First-principles data

With r2SCAN, we obtain for Al6Gd2PtSi4 (space group R-3m) a 5d-projected local density of states at the Fermi level per eV per gadolinium atom of 0.45, a 4f-projected local density of states at the Fermi level per eV per gadolinium atom of 0.032, a 5d-projected local density of states at the Fermi level per eV per platinum atom of 0.079, a 3p-projected local density of states at the Fermi level per eV per aluminum atom of 0.14 and a 3p-projected local density of states at the Fermi level per eV per silicon atom of 0.12.

Calculations on Sc4RuCu2Zn (space group R-3m) with r2SCAN yield a plasma energy of 4.12 eV, a √⟨v_F²⟩ of 4.27 ×10⁵ m/s, a λ × ρ0 of 13.3 ×10⁻¹⁶ Ω m², a minimum plasma frequency of 3.95 eV, a highest plasma frequency ωp in any direction of 4.20 eV and a product of bulk resistivity and mean free path (ρ0λ) along the optimal axis of 12.7 ×10⁻¹⁶ Ω m².